r2SCAN+rVV10 gives C₂₄H₂₀AlCl₄P (#82) a V_zz(Cl) of 11.2 ×10²¹ V/m², a chlorine electric field gradient (EFG) asymmetry parameter of 0.03, a Cl quadrupolar coupling constant C_Q (absolute value) of 22.2 MHz and a highest nuclear quadrupole resonance frequency of chlorine of 11.1 MHz. r²SCAN gives TaCr₃Cu₂S₈ (#6) a V_zz(Ta) of -9.96 ×10²¹ V/m², a tantalum electric field gradient (EFG) asymmetry parameter of 0.89, a Ta quadrupolar coupling constant C_Q (absolute value) of 763 MHz and a highest nuclear quadrupole resonance frequency of tantalum of 150 MHz. r2SCAN+U gives Zr₂CoNaF₁₁ (#12) a V_zz(Na) of 1.79 ×10²¹ V/m², a sodium electric field gradient (EFG) asymmetry parameter of 0.08, a Na quadrupolar coupling constant C_Q (absolute value) of 4.51 MHz, a highest nuclear quadrupole resonance frequency of sodium of 2.26 MHz, a V_zz(Co) of -9.23 ×10²¹ V/m² and a cobalt electric field gradient (EFG) asymmetry parameter of 0.31. r²SCAN gives NbRh2Au (Pmmn) a V_zz(Nb) of -1.62 ×10²¹ V/m², a niobium electric field gradient (EFG) asymmetry parameter of 0.86, a Nb quadrupolar coupling constant C_Q (absolute value) of 12.5 MHz, a highest nuclear quadrupole resonance frequency of niobium of 1.95 MHz and a V_zz(Rh) of -3.01 ×10²¹ V/m². r²SCAN predicts that Pd₂Hf₂Mg (#127) has a V_zz(Mg) of 1.23 ×10²¹ V/m², a magnesium electric field gradient (EFG) asymmetry parameter of 0.00, a Mg quadrupolar coupling constant C_Q (absolute value) of 5.94 MHz, a highest nuclear quadrupole resonance frequency of magnesium of 1.78 MHz, a V_zz(Hf) of -14.7 ×10²¹ V/m² and a hafnium electric field gradient (EFG) asymmetry parameter of 0.76. r²SCAN gives AlInZn₂Sr (#107) a V_zz(Sr) of 2.00 ×10²¹ V/m², a strontium electric field gradient (EFG) asymmetry parameter of 0.00, a Sr quadrupolar coupling constant C_Q (absolute value) of 14.8 MHz, a highest nuclear quadrupole resonance frequency of strontium of 2.46 MHz, a V_zz(Zn) of 2.17 ×10²¹ V/m² and a zinc electric field gradient (EFG) asymmetry parameter of 0.92. r²SCAN predicts that Sc3Cu2Ga (P-3m1) has a V_zz(Ga) of -0.49 ×10²¹ V/m², a gallium electric field gradient (EFG) asymmetry parameter of 0.00, a Ga quadrupolar coupling constant C_Q (absolute value) of 2.03 MHz and a highest nuclear quadrupole resonance frequency of gallium of 1.02 MHz. r²SCAN gives IrRh₃K₄S₈ (#166) a V_zz(Rh) of 2.55 ×10²¹ V/m² and a rhodium electric field gradient (EFG) asymmetry parameter of 0.07. r2SCAN+rVV10 gives BiSn₂Sr (#123) a V_zz(Sr) of 1.12 ×10²¹ V/m², a strontium electric field gradient (EFG) asymmetry parameter of 0.00, a Sr quadrupolar coupling constant C_Q (absolute value) of 8.27 MHz, a highest nuclear quadrupole resonance frequency of strontium of 1.38 MHz, a V_zz(Sn) of 14.4 ×10²¹ V/m² and a tin electric field gradient (EFG) asymmetry parameter of 0.43. r²SCAN gives cubic AlLaO₃ a V_zz(La) of 0.00 ×10²¹ V/m², a V_zz(Al) of 0.00 ×10²¹ V/m², a V_zz(O) of 1.81 ×10²¹ V/m², an oxygen electric field gradient (EFG) asymmetry parameter of 0.00, an O quadrupolar coupling constant C_Q (absolute value) of 1.12 MHz and a highest nuclear quadrupole resonance frequency of oxygen of 0.336 MHz. r²SCAN gives SnLaGe (#63) a V_zz(Ge) of -13.0 ×10²¹ V/m², a germanium electric field gradient (EFG) asymmetry parameter of 0.67, a Ge quadrupolar coupling constant C_Q (absolute value) of 61.5 MHz and a highest nuclear quadrupole resonance frequency of germanium of 9.88 MHz. r²SCAN predicts that SnAg (#63) has a V_zz(Ag) of 3.86 ×10²¹ V/m², a silver electric field gradient (EFG) asymmetry parameter of 0.45, a V_zz(Sn) of 2.84 ×10²¹ V/m² and a tin electric field gradient (EFG) asymmetry parameter of 0.46. r²SCAN predicts that TlCu₂O₁₀Se₂ (#12) has a V_zz(Tl) of -4.18 ×10²¹ V/m², a thallium electric field gradient (EFG) asymmetry parameter of 0.46, a V_zz(Cu) of -17.0 ×10²¹ V/m², a copper electric field gradient (EFG) asymmetry parameter of 0.22, a Cu quadrupolar coupling constant C_Q (absolute value) of 90.4 MHz and a highest nuclear quadrupole resonance frequency of copper of 45.6 MHz. r2SCAN+rVV10 predicts that NbTiS₄ (#10) has a V_zz(Ti) of -2.95 ×10²¹ V/m², a titanium electric field gradient (EFG) asymmetry parameter of 0.24, a Ti quadrupolar coupling constant C_Q (absolute value) of 17.6 MHz, a highest nuclear quadrupole resonance frequency of titanium of 3.75 MHz, a V_zz(Nb) of -5.75 ×10²¹ V/m² and a niobium electric field gradient (EFG) asymmetry parameter of 0.18. r2SCAN+rVV10 gives CaNa₄Ge₂Se₆ (#5) a V_zz(Ca) of -0.56 ×10²¹ V/m², a calcium electric field gradient (EFG) asymmetry parameter of 0.63, a Ca quadrupolar coupling constant C_Q (absolute value) of 0.556 MHz, a highest nuclear quadrupole resonance frequency of calcium of 0.114 MHz, a V_zz(Ge) of -5.37 ×10²¹ V/m² and a germanium electric field gradient (EFG) asymmetry parameter of 0.16. r²SCAN predicts that GaNbScC (#187) has a V_zz(Sc) of 1.11 ×10²¹ V/m², a scandium electric field gradient (EFG) asymmetry parameter of 0.00, a Sc quadrupolar coupling constant C_Q (absolute value) of 5.91 MHz, a highest nuclear quadrupole resonance frequency of scandium of 1.27 MHz, a V_zz(Nb) of 2.91 ×10²¹ V/m² and a niobium electric field gradient (EFG) asymmetry parameter of 0.00.